* Mg3Se2S (Cc, no. 9), conduction-band electrons: r2SCAN + SOC thermopower at 600 K for a doping level of 1e+18 cm⁻³ -401 uV/K, thermopower at 600 K for a doping level of 1e+19 cm⁻³ -212 uV/K, thermopower at 600 K for a doping level of 1e+20 cm⁻³ -88 uV/K
* Ba3Mg2Sb4 (C2/m, no. 12), hole-type charge carriers: HSE06 + SOC thermopower at 600 K for a doping level of 1e+18 cm⁻³ -17 uV/K, thermopower at 600 K for a doping level of 1e+19 cm⁻³ -8 uV/K, thermopower at 600 K for a doping level of 1e+20 cm⁻³ 59 uV/K
* C2H3CuN4 (P21/c, no. 14), hole-type charge carriers: HSE06 + SOC thermopower at 600 K for a doping level of 1e+18 cm⁻³ 758 uV/K, thermopower at 600 K for a doping level of 1e+19 cm⁻³ 560 uV/K, thermopower at 600 K for a doping level of 1e+20 cm⁻³ 361 uV/K, thermopower at 600 K for a doping level of 1e+21 cm⁻³ 158 uV/K
* marcasite-type iron diphosphide (Pnnm, no. 58), conduction-band electrons: HSE06 + SOC thermopower at 600 K for a doping level of 1e+18 cm⁻³ -667 uV/K, thermopower at 600 K for a doping level of 1e+19 cm⁻³ -469 uV/K, thermopower at 600 K for a doping level of 1e+20 cm⁻³ -275 uV/K, thermopower at 600 K for a doping level of 1e+21 cm⁻³ -114 uV/K
* Li3RhH4 (Cmcm, no. 63), conduction-band electrons: r2SCAN + SOC (remark: The undoped crystal's own electrons and holes change the coefficient by 10 μV/K or more up to 10¹⁹ per cm³ at 600 K and up to 10¹⁹ at 900 K, and the second set's often at heavier doping and lower temperature too. Those values hang on the gap, and on giving electrons and holes the same relaxation time. r2SCAN usually makes a gap too narrow. HSE06 gives these bands a gap of 1.00 eV) thermopower at 600 K for a doping level of 1e+18 cm⁻³ -250 uV/K, thermopower at 600 K for a doping level of 1e+19 cm⁻³ -364 uV/K, thermopower at 600 K for a doping level of 1e+20 cm⁻³ -198 uV/K, thermopower at 600 K for a doping level of 1e+21 cm⁻³ -80 uV/K
* beta-trisilicon tetranitride, conduction-band electrons: r2SCAN + SOC thermopower at 600 K for a doping level of 1e+18 cm⁻³ -575 uV/K, thermopower at 600 K for a doping level of 1e+19 cm⁻³ -379 uV/K, thermopower at 600 K for a doping level of 1e+20 cm⁻³ -205 uV/K, thermopower at 600 K for a doping level of 1e+21 cm⁻³ -129 uV/K
* rock-salt lead(II) telluride, conduction-band electrons: HSE06 + SOC thermopower at 600 K for a doping level of 1e+18 cm⁻³ -126 uV/K, thermopower at 600 K for a doping level of 1e+19 cm⁻³ -178 uV/K, thermopower at 600 K for a doping level of 1e+20 cm⁻³ -81 uV/K
* Mg2Nb2O7 (C2/m, no. 12), conduction-band electrons: HSE06 + SOC thermopower at 600 K for a doping level of 1e+18 cm⁻³ -693 uV/K, thermopower at 600 K for a doping level of 1e+19 cm⁻³ -495 uV/K, thermopower at 600 K for a doping level of 1e+20 cm⁻³ -300 uV/K, thermopower at 600 K for a doping level of 1e+21 cm⁻³ -124 uV/K
* ZnCo2Se4 (Fd-3m, no. 227), conduction-band electrons: r2SCAN + SOC (remark: The undoped crystal's own electrons and holes change the coefficient by 10 μV/K or more up to 10¹⁸ per cm³ at 300 K, up to 10¹⁹ at 600 K and up to 10²⁰ at 900 K, and the second set's often at heavier doping and lower temperature too. Those values hang on the gap, and on giving electrons and holes the same relaxation time. r2SCAN usually makes a gap too narrow. HSE06 gives these bands a gap of 0.91 eV) thermopower at 600 K for a doping level of 1e+18 cm⁻³ -175 uV/K, thermopower at 600 K for a doping level of 1e+19 cm⁻³ -292 uV/K, thermopower at 600 K for a doping level of 1e+20 cm⁻³ -321 uV/K, thermopower at 600 K for a doping level of 1e+21 cm⁻³ -153 uV/K
* K2GeAs2 (Ibam, no. 72), conduction-band electrons: HSE06 + SOC thermopower at 600 K for a doping level of 1e+18 cm⁻³ -684 uV/K, thermopower at 600 K for a doping level of 1e+19 cm⁻³ -486 uV/K, thermopower at 600 K for a doping level of 1e+20 cm⁻³ -293 uV/K, thermopower at 600 K for a doping level of 1e+21 cm⁻³ -130 uV/K
* calcium titanium sulfide (CaTiS3) (Pnma, no. 62), hole-type charge carriers: r2SCAN + SOC (remark: The undoped crystal's own electrons and holes change the coefficient by 10 μV/K or more up to 10¹⁸ per cm³ at 600 K and up to 10¹⁹ at 900 K, and the second set's often at heavier doping and lower temperature too. Those values, of which some even have their sign reversed, hang on the gap, and on giving electrons and holes the same relaxation time. r2SCAN usually makes a gap too narrow. HSE06 gives these bands a gap of 1.00 eV) thermopower at 600 K for a doping level of 1e+18 cm⁻³ 364 uV/K, thermopower at 600 K for a doping level of 1e+19 cm⁻³ 330 uV/K, thermopower at 600 K for a doping level of 1e+20 cm⁻³ 177 uV/K, thermopower at 600 K for a doping level of 1e+21 cm⁻³ 89 uV/K
* lead hydroxide bromide (Pb(OH)Br) (Pnma, no. 62), hole-type charge carriers: r2SCAN + SOC thermopower at 600 K for a doping level of 1e+18 cm⁻³ 723 uV/K, thermopower at 600 K for a doping level of 1e+19 cm⁻³ 525 uV/K, thermopower at 600 K for a doping level of 1e+20 cm⁻³ 328 uV/K, thermopower at 600 K for a doping level of 1e+21 cm⁻³ 142 uV/K
* β-HfB2O5, hole-type charge carriers: r2SCAN + SOC thermopower at 600 K for a doping level of 1e+18 cm⁻³ 820 uV/K, thermopower at 600 K for a doping level of 1e+19 cm⁻³ 622 uV/K, thermopower at 600 K for a doping level of 1e+20 cm⁻³ 424 uV/K, thermopower at 600 K for a doping level of 1e+21 cm⁻³ 230 uV/K
* BaBOF3 (P21/c, no. 14), hole-type charge carriers: r2SCAN + SOC (remark: The holes are so heavy that they may hop rather than move in bands, which the calculation assumes) thermopower at 600 K for a doping level of 1e+18 cm⁻³ 789 uV/K, thermopower at 600 K for a doping level of 1e+19 cm⁻³ 591 uV/K, thermopower at 600 K for a doping level of 1e+20 cm⁻³ 392 uV/K, thermopower at 600 K for a doping level of 1e+21 cm⁻³ 196 uV/K
* Ca2InAlS5 (Cmc21, no. 36), hole-type charge carriers: HSE06 + SOC thermopower at 600 K for a doping level of 1e+18 cm⁻³ 726 uV/K, thermopower at 600 K for a doping level of 1e+19 cm⁻³ 527 uV/K, thermopower at 600 K for a doping level of 1e+20 cm⁻³ 330 uV/K, thermopower at 600 K for a doping level of 1e+21 cm⁻³ 142 uV/K
* Sr2Al2GeO7 (P21, no. 4), conduction-band electrons: r2SCAN + SOC thermopower at 600 K for a doping level of 1e+18 cm⁻³ -480 uV/K, thermopower at 600 K for a doping level of 1e+19 cm⁻³ -285 uV/K, thermopower at 600 K for a doping level of 1e+20 cm⁻³ -115 uV/K
* CdGaSbSe (R3m), electrons: HSE06 + SOC thermopower at 600 K for a doping level of 1e+18 cm⁻³ -263 uV/K, thermopower at 600 K for a doping level of 1e+19 cm⁻³ -109 uV/K
* ZrSn2O6 (P-31m, no. 162), conduction-band electrons: HSE06 + SOC thermopower at 600 K for a doping level of 1e+18 cm⁻³ -469 uV/K, thermopower at 600 K for a doping level of 1e+19 cm⁻³ -276 uV/K, thermopower at 600 K for a doping level of 1e+20 cm⁻³ -123 uV/K, thermopower at 600 K for a doping level of 1e+21 cm⁻³ -110 uV/K
* BaCaAs2 (P-62m, no. 189), conduction-band electrons: HSE06 + SOC thermopower at 600 K for a doping level of 1e+18 cm⁻³ -484 uV/K, thermopower at 600 K for a doping level of 1e+19 cm⁻³ -401 uV/K, thermopower at 600 K for a doping level of 1e+20 cm⁻³ -213 uV/K, thermopower at 600 K for a doping level of 1e+21 cm⁻³ -31 uV/K
* AgAl(SO4)2 (C2/m, no. 12), hole-type charge carriers: HSE06 + SOC thermopower at 600 K for a doping level of 1e+18 cm⁻³ 790 uV/K, thermopower at 600 K for a doping level of 1e+19 cm⁻³ 592 uV/K, thermopower at 600 K for a doping level of 1e+20 cm⁻³ 393 uV/K, thermopower at 600 K for a doping level of 1e+21 cm⁻³ 192 uV/K
* MgGeF6 (Fm-3m), electrons: HSE06 + SOC thermopower at 600 K for a doping level of 1e+18 cm⁻³ -513 uV/K, thermopower at 600 K for a doping level of 1e+19 cm⁻³ -317 uV/K, thermopower at 600 K for a doping level of 1e+20 cm⁻³ -138 uV/K
* pyrochlore scandium pyrosilicate, hole-type charge carriers: r2SCAN + SOC thermopower at 600 K for a doping level of 1e+18 cm⁻³ 825 uV/K, thermopower at 600 K for a doping level of 1e+19 cm⁻³ 627 uV/K, thermopower at 600 K for a doping level of 1e+20 cm⁻³ 429 uV/K, thermopower at 600 K for a doping level of 1e+21 cm⁻³ 230 uV/K
* Bi(SO4)F (C2/m, no. 12), conduction-band electrons: HSE06 + SOC thermopower at 600 K for a doping level of 1e+18 cm⁻³ -666 uV/K, thermopower at 600 K for a doping level of 1e+19 cm⁻³ -468 uV/K, thermopower at 600 K for a doping level of 1e+20 cm⁻³ -274 uV/K, thermopower at 600 K for a doping level of 1e+21 cm⁻³ -108 uV/K
* RhSbS4 (C2/m), holes: r2SCAN + SOC (remark: The undoped crystal's own electrons and holes change the coefficient by 10 μV/K or more up to 10¹⁸ per cm³ at 900 K, and the second set's often at heavier doping and lower temperature too. Those values hang on the gap, and on giving electrons and holes the same relaxation time. r2SCAN usually makes a gap too narrow. HSE06 gives these bands a gap of 1.69 eV) thermopower at 600 K for a doping level of 1e+18 cm⁻³ 781 uV/K, thermopower at 600 K for a doping level of 1e+19 cm⁻³ 582 uV/K, thermopower at 600 K for a doping level of 1e+20 cm⁻³ 384 uV/K, thermopower at 600 K for a doping level of 1e+21 cm⁻³ 190 uV/K